First-principles data

At the HSE06 + SOC level, electron transport in KLiPO3F·H2O (space group P21/c) shows a maximum power factor divided by relaxation time at 300 K of 3.0 ×10¹⁰ W/(m K² s), a maximum power factor divided by relaxation time at 600 K of 8.7 ×10¹⁰ W/(m K² s) and a maximum power factor divided by relaxation time at 900 K of 15 ×10¹⁰ W/(m K² s).